First-principles data

Formula & Symmetry & Functional & Remark & Result \\
\hline
MgCd2Ir2Ag & I4mm, No. 107 & SevenNet-0 (machine-learned potential) & doubtful: it relaxed to a cell whose proportions differ from the given one's by over 8% & conventional cell volume (24 atoms) 417.8 Å³; volume per atom 17.41 Å³ \\
Sc2ZnIn & Fm-3m, No. 225 & r2SCAN meta-GGA & - & unit cell volume (16 atoms) 327.7 Å³; volume per atom 20.48 Å³ \\
alpha-quartz germanium dioxide & P3121, No. 152 & rigid-ion Morse (force field) & - & cell volume V 149.6 Å³; number of atoms in the cell 9 \\
ThCr2Si2-type BaCo2As2 & - & r2SCAN meta-GGA & - & conventional cell volume (Z = 2) 197.7 Å³ \\
NiPtAgAl & P4mm, No. 99 & DFT (PBE) & - & cell volume V 57.82 Å³; number of formula units Z 1; volume per atom 14.45 Å³ \\
ScGaZnO4 & R3m, No. 160 & DFT (PBEsol) & - & conventional cell volume (hexagonal axes, Z = 3) 236.8 Å³ \\
potassium germyl & P21/m, No. 11 & r2SCAN meta-GGA & - & volume of the conventional unit cell 167.9 Å³; number of atoms in the cell 10 \\
CaMg5As4 & P-3m1, No. 164 & r2SCAN meta-GGA & - & unit cell volume (10 atoms) 222.3 Å³; volume per atom 22.23 Å³ \\
Sc5In3N8 & Pmmm, No. 47 & PET-OMAD-S (machine-learned potential) & - & volume of the conventional unit cell 187.2 Å³; number of formula units Z 1 \\
TaNbRu3Co3 & P4mm, No. 99 & HSE06 hybrid DFT & - & unit cell volume (Z = 1) 103.7 Å³; volume per atom 12.97 Å³ \\
BAlP2 & P3m1, No. 156 & RPBE & - & volume of the unit cell 65.99 Å³; number of atoms in the cell 4 \\
titanium dioxide & P3121, No. 152 & SevenNet-l3i5+D3(BJ) (machine-learned potential) & - & cell volume (Z = 3) 152.9 Å³ \\
BiMgTaO6 & P42nm, No. 102 & r2SCAN meta-GGA & - & unit cell volume (Z = 2) 217.4 Å³ \\
MgHfPtZn & F-43m, No. 216 & r2SCAN meta-GGA & - & unit cell volume (16 atoms) 270.0 Å³ \\
Rb2Ag2HfTe4 & C2/m & PET-OMat-S (machine-learned potential) & - & unit cell volume (Z = 2) 588.1 Å³ \\
Fe2Al & P-3m1, No. 164 & PET-OMat-S (machine-learned potential) & - & unit cell volume 36.84 Å³; number of formula units Z 1 \\